Simulation summary

DFT-r2SCAN run on intermetallic In4Ga4Sn (space group I4/mmm) finished: energy above the ground-state hull = 116 meV atom⁻¹, cohesive energy Ec = 2.57 eV atom⁻¹, DOS at the Fermi level = 0.36 per eV per atom, bare Sommerfeld coefficient = 7.56 mJ/(mol K²), calculated density = 6.92 g/cm3, heat of formation with spin-orbit effects included = 0.117 eV atom⁻¹
DFT-r2SCAN run on Sc6P2S3 (space group C2/m) finished: energy above the ground-state hull = 13 meV atom⁻¹, cohesive energy Ec = 5.42 eV atom⁻¹, DOS at the Fermi level = 0.46 per eV per atom, bare Sommerfeld coefficient = 11.9 mJ/(mol K²), calculated density = 3.36 g/cm3
DFT-r2SCAN run on titanium nickel antimonide (Ti2Ni9Sb) (space group P4/mmm) finished: energy above the ground-state hull = 19 meV atom⁻¹, cohesive energy Ec = 4.82 eV atom⁻¹, DOS at the Fermi level = 0.38 per eV per atom, bare Sommerfeld coefficient = 10.7 mJ/(mol K²), calculated density = 8.75 g/cm3, heat of formation with spin-orbit effects included = -0.332 eV atom⁻¹
DFT-r2SCAN run on intermetallic Y2Ag (space group P4/mmm) finished: energy above the ground-state hull = 29 meV atom⁻¹, cohesive energy Ec = 3.90 eV atom⁻¹, DOS at the Fermi level = 0.73 per eV per atom, bare Sommerfeld coefficient = 5.19 mJ/(mol K²), calculated density = 5.80 g/cm3
DFT-r2SCAN run on NaCaTlPb (space group F-43m) finished: energy above the ground-state hull = 0.0 meV atom⁻¹, cohesive energy Ec = 2.44 eV atom⁻¹, DOS at the Fermi level = 0.016 per eV per atom, bare Sommerfeld coefficient = 0.16 mJ/(mol K²), calculated density = 6.95 g/cm3, heat of formation with spin-orbit effects included = -0.454 eV atom⁻¹
DFT-r2SCAN run on MnRh2Ir (space group I4/mmm) finished: energy above the ground-state hull = 2 meV atom⁻¹, cohesive energy Ec = 5.55 eV atom⁻¹, DOS at the Fermi level = 0.87 per eV per atom, bare Sommerfeld coefficient = 8.16 mJ/(mol K²), calculated density = 13.62 g/cm3, heat of formation with spin-orbit effects included = -0.248 eV atom⁻¹
DFT-r2SCAN run on Fe5SiB2 (space group I4/mcm) finished: energy above the ground-state hull = 0.0 meV atom⁻¹, cohesive energy Ec = 5.31 eV atom⁻¹, DOS at the Fermi level = 0.52 per eV per atom, bare Sommerfeld coefficient = 9.76 mJ/(mol K²), calculated density = 6.91 g/cm3
DFT-r2SCAN run on uranium molybdenum phosphide (UMo13P9) (space group P-6m2) finished: energy above the ground-state hull = 11 meV atom⁻¹, cohesive energy Ec = 5.34 eV atom⁻¹, DOS at the Fermi level = 0.45 per eV per atom, bare Sommerfeld coefficient = 24.2 mJ/(mol K²), calculated density = 8.70 g/cm3, heat of formation with spin-orbit effects included = -0.600 eV atom⁻¹
r2SCAN+rVV10 run on Y4CoAt5 (space group C2/m) finished: energy above the ground-state hull = 2 meV atom⁻¹, DOS at the Fermi level = 0.23 per eV per atom, bare Sommerfeld coefficient = 5.5 mJ/(mol K²), calculated density = 6.99 g/cm3, heat of formation with spin-orbit effects included = -0.880 eV atom⁻¹
DFT-r2SCAN run on intermetallic Zr2NiIr (space group Amm2) finished: energy above the ground-state hull = 16 meV atom⁻¹, cohesive energy Ec = 6.50 eV atom⁻¹, DOS at the Fermi level = 0.77 per eV per atom, bare Sommerfeld coefficient = 7.28 mJ/(mol K²), calculated density = 10.23 g/cm3, heat of formation with spin-orbit effects included = -0.712 eV atom⁻¹
DFT-r2SCAN run on intermetallic Mg3VIr4 (space group P4/mmm) finished: energy above the ground-state hull = 0.0 meV atom⁻¹, cohesive energy Ec = 5.29 eV atom⁻¹, DOS at the Fermi level = 0.27 per eV per atom, bare Sommerfeld coefficient = 5.04 mJ/(mol K²), calculated density = 12.96 g/cm3, heat of formation with spin-orbit effects included = -0.485 eV atom⁻¹
DFT-r2SCAN run on rhodium copper germanide (Rh2CuGe) (space group P4/mmm) finished: energy above the ground-state hull = 90 meV atom⁻¹, cohesive energy Ec = 4.97 eV atom⁻¹, DOS at the Fermi level = 0.55 per eV per atom, bare Sommerfeld coefficient = 5.24 mJ/(mol K²), calculated density = 10.81 g/cm3
DFT-r2SCAN run on MgIr4B4 (space group P42/nmc) finished: energy above the ground-state hull = 89 meV atom⁻¹, cohesive energy Ec = 6.41 eV atom⁻¹, DOS at the Fermi level = 0.30 per eV per atom, bare Sommerfeld coefficient = 6.39 mJ/(mol K²), calculated density = 13.37 g/cm3, heat of formation with spin-orbit effects included = -0.275 eV atom⁻¹
DFT-r2SCAN run on YSiB (space group P-6m2) finished: energy above the ground-state hull = 27 meV atom⁻¹, cohesive energy Ec = 5.71 eV atom⁻¹, DOS at the Fermi level = 0.16 per eV per atom, bare Sommerfeld coefficient = 1.14 mJ/(mol K²), calculated density = 4.69 g/cm3
DFT-r2SCAN run on intermetallic La2YNi9 (space group R-3m) finished: energy above the ground-state hull = 10 meV atom⁻¹, cohesive energy Ec = 4.77 eV atom⁻¹, DOS at the Fermi level = 0.71 per eV per atom, bare Sommerfeld coefficient = 20.0 mJ/(mol K²), calculated density = 8.41 g/cm3
DFT-r2SCAN run on calcium platinum silicide (Ca2Pt3Si) (space group R-3m) finished: energy above the ground-state hull = 5 meV atom⁻¹, cohesive energy Ec = 5.38 eV atom⁻¹, DOS at the Fermi level = 0.44 per eV per atom, bare Sommerfeld coefficient = 6.30 mJ/(mol K²), calculated density = 10.72 g/cm3, heat of formation with spin-orbit effects included = -1.041 eV atom⁻¹
DFT-r2SCAN run on Hf2SnP (space group P63/mmc) finished: energy above the ground-state hull = 55 meV atom⁻¹, cohesive energy Ec = 5.73 eV atom⁻¹, DOS at the Fermi level = 0.71 per eV per atom, bare Sommerfeld coefficient = 6.64 mJ/(mol K²), calculated density = 10.27 g/cm3, heat of formation with spin-orbit effects included = -0.895 eV atom⁻¹
DFT-r2SCAN run on intermetallic Y3Mg3PdZn2 (space group P-62m) finished: energy above the ground-state hull = 13 meV atom⁻¹, cohesive energy Ec = 3.15 eV atom⁻¹, DOS at the Fermi level = 1.03 per eV per atom, bare Sommerfeld coefficient = 21.78 mJ/(mol K²), calculated density = 4.74 g/cm3
DFT-r2SCAN run on CuZrGeAs (space group P4/nmm) finished: energy above the ground-state hull = 76 meV atom⁻¹, cohesive energy Ec = 4.67 eV atom⁻¹, DOS at the Fermi level = 0.25 per eV per atom, bare Sommerfeld coefficient = 2.32 mJ/(mol K²), calculated density = 7.53 g/cm3
DFT-r2SCAN run on intermetallic Sr2Zn3Ga (space group Cm) finished: energy above the ground-state hull = 0.0 meV atom⁻¹, cohesive energy Ec = 2.14 eV atom⁻¹, DOS at the Fermi level = 0.44 per eV per atom, bare Sommerfeld coefficient = 6.18 mJ/(mol K²), calculated density = 5.17 g/cm3
DFT-r2SCAN run on Pd8Zn2Al (space group C2/m) finished: energy above the ground-state hull = 33 meV atom⁻¹, cohesive energy Ec = 4.05 eV atom⁻¹, DOS at the Fermi level = 0.32 per eV per atom, bare Sommerfeld coefficient = 8.2 mJ/(mol K²), calculated density = 10.51 g/cm3
DFT-r2SCAN run on intermetallic ZrNiZn5 (space group P4/mmm) finished: energy above the ground-state hull = 40 meV atom⁻¹, cohesive energy Ec = 2.77 eV atom⁻¹, DOS at the Fermi level = 0.37 per eV per atom, bare Sommerfeld coefficient = 6.16 mJ/(mol K²), calculated density = 7.28 g/cm3
DFT-r2SCAN run on intermetallic Ba6Ag5Bi (space group Immm) finished: energy above the ground-state hull = 70 meV atom⁻¹, cohesive energy Ec = 2.80 eV atom⁻¹, DOS at the Fermi level = 0.79 per eV per atom, bare Sommerfeld coefficient = 22.3 mJ/(mol K²), calculated density = 6.16 g/cm3, heat of formation with spin-orbit effects included = -0.393 eV atom⁻¹
DFT-r2SCAN run on nickel ruthenium germanide (NiRuGe4) (space group I4/mcm) finished: energy above the ground-state hull = 136 meV atom⁻¹, cohesive energy Ec = 4.50 eV atom⁻¹, DOS at the Fermi level = 0.37 per eV per atom, bare Sommerfeld coefficient = 5.22 mJ/(mol K²), calculated density = 8.30 g/cm3
DFT-r2SCAN run on intermetallic CaPtAgAl5 (space group Imm2) finished: energy above the ground-state hull = 57 meV atom⁻¹, cohesive energy Ec = 4.10 eV atom⁻¹, DOS at the Fermi level = 0.25 per eV per atom, bare Sommerfeld coefficient = 4.80 mJ/(mol K²), calculated density = 5.33 g/cm3, heat of formation with spin-orbit effects included = -0.526 eV atom⁻¹
DFT-r2SCAN run on RhEuGeH (space group P4/nmm) finished: energy above the ground-state hull = 0.0 meV atom⁻¹, cohesive energy Ec = 4.29 eV atom⁻¹, DOS at the Fermi level = 0.71 per eV per atom, bare Sommerfeld coefficient = 6.72 mJ/(mol K²), calculated density = 8.13 g/cm3
DFT-r2SCAN run on intermetallic Ba2Pt7Al12 (space group P-6) finished: energy above the ground-state hull = 36 meV atom⁻¹, cohesive energy Ec = 5.09 eV atom⁻¹, DOS at the Fermi level = 0.37 per eV per atom, bare Sommerfeld coefficient = 18.3 mJ/(mol K²), calculated density = 8.72 g/cm3, heat of formation with spin-orbit effects included = -0.935 eV atom⁻¹
r2SCAN+rVV10 run on yttrium gold telluride (Y6AuTe2) (space group Pnma) finished: energy above the ground-state hull = 0.0 meV atom⁻¹, cohesive energy Ec = 4.83 eV atom⁻¹, DOS at the Fermi level = 0.63 per eV per atom, bare Sommerfeld coefficient = 13.32 mJ/(mol K²), calculated density = 6.39 g/cm3, heat of formation with spin-orbit effects included = -0.963 eV atom⁻¹
DFT-r2SCAN run on PtVS2 (space group P63/mmc) finished: energy above the ground-state hull = 128 meV atom⁻¹, cohesive energy Ec = 4.89 eV atom⁻¹, DOS at the Fermi level = 0.32 per eV per atom, bare Sommerfeld coefficient = 3.08 mJ/(mol K²), calculated density = 8.30 g/cm3, heat of formation with spin-orbit effects included = -0.811 eV atom⁻¹
DFT-r2SCAN run on yttrium magnesium zirconium nitride (YMgZr2N) (space group P4/mmm) finished: energy above the ground-state hull = 96 meV atom⁻¹, cohesive energy Ec = 5.18 eV atom⁻¹, DOS at the Fermi level = 0.49 per eV per atom, bare Sommerfeld coefficient = 5.75 mJ/(mol K²), calculated density = 5.18 g/cm3
DFT-r2SCAN run on strontium copper gallium selenide (SrCu2GaSe4) (space group I-42m) finished: energy above the ground-state hull = 76 meV atom⁻¹, cohesive energy Ec = 3.68 eV atom⁻¹, DOS at the Fermi level = 0.46 per eV per atom, bare Sommerfeld coefficient = 8.72 mJ/(mol K²), calculated density = 5.47 g/cm3
DFT-r2SCAN run on intermetallic Hf3Zr4Fe2 (space group P-1) finished: energy above the ground-state hull = 167 meV atom⁻¹, cohesive energy Ec = 5.62 eV atom⁻¹, DOS at the Fermi level = 0.98 per eV per atom, bare Sommerfeld coefficient = 20.79 mJ/(mol K²), calculated density = 9.32 g/cm3, heat of formation with spin-orbit effects included = 0.056 eV atom⁻¹